Pd5Al4Sn2 [P-3m1] was studied in r2SCAN meta-GGA, where its total magnetic moment equals 0.00 μB/formula unit.
Within r2SCAN+rVV10, TlAuI3 [P21/c] is found to have a total magnetic moment of 0.00 μB/formula unit.
TiPd2 [I4/mmm] was studied in r2SCAN meta-GGA, where its total magnetic moment equals 0.00 μB/formula unit.
LiZrRuIn [F-43m] was studied in r2SCAN meta-GGA, where its total magnetic moment equals 0.00 μB/formula unit.